Computed values

Formula & Space group & Functional & Result \\
\hline
AuY3O & Cmcm & r²SCAN & average Y Bader charge 1.44 e; average Au Bader charge -2.55 e; average O Bader charge -1.57 e \\
Al7Ga4Pu3 & C2/m & r²SCAN & average Pu Bader charge 1.03 e; average Ga Bader charge -1.75 e; average Al Bader charge 0.56 e \\
Co3MnN & Pm-3m & r²SCAN & average Mn Bader charge 0.62 e; average Co Bader charge 0.25 e; average N Bader charge -1.38 e \\
MoV2Si6 & C222 & r²SCAN & average V Bader charge 0.90 e; average Mo Bader charge 0.18 e; average Si Bader charge -0.33 e \\
Sr2Pt3Ga4Al & P-4m2 & r²SCAN & average Sr Bader charge 1.41 e; average Pt Bader charge -1.43 e; average Ga Bader charge 0.08 e; average Al Bader charge 1.15 e \\
HfZr3Ge2 & Fmm2 & r²SCAN & average Hf Bader charge 0.56 e; average Zr Bader charge 0.88 e; average Ge Bader charge -1.60 e \\
Ga4InLa5 & P4/mmm & r²SCAN & average La Bader charge 1.20 e; average In Bader charge -1.12 e; average Ga Bader charge -1.22 e \\
AlSe2H & Pma2 & r2SCAN+rVV10 & average Al Bader charge 2.22 e; average H Bader charge 0.01 e; average Se Bader charge -1.12 e \\
Al6HfSc2 & P6/mmm & r²SCAN & average Sc Bader charge 1.33 e; average Hf Bader charge 1.01 e; average Al Bader charge -0.61 e \\
AlPt6Y & P4/mmm & r²SCAN & average Y Bader charge 1.80 e; average Pt Bader charge -0.65 e; average Al Bader charge 2.13 e \\
BiRhY4 & P2_1/m & r²SCAN & average Y Bader charge 1.21 e; average Rh Bader charge -2.90 e; average Bi Bader charge -1.96 e \\
Sn3Mn2O8 & C2/m & r2SCAN+U & average Mn Bader charge 1.55 e; average Sn Bader charge 2.52 e; average O Bader charge -1.33 e \\
CdRb2PH & P2_1/m & r2SCAN+rVV10 & average Rb Bader charge 0.75 e; average Cd Bader charge 0.37 e; average P Bader charge -1.32 e; average H Bader charge -0.56 e \\
C12H18Mn3N4O18 & P-1 & r2SCAN+U+rVV10 & average N Bader charge -1.33 e; average H Bader charge 0.58 e; average Mn Bader charge 1.60 e; average C Bader charge 1.09 e; average O Bader charge -1.28 e \\
RuCoZr2 & Fm-3m & r²SCAN & average Zr Bader charge 1.46 e; average Co Bader charge -0.96 e; average Ru Bader charge -1.96 e \\
Ba2GeBr6 & P2_1/c & r2SCAN+rVV10 & average Ba Bader charge 1.58 e; average Ge Bader charge 0.97 e; average Br Bader charge -0.69 e \\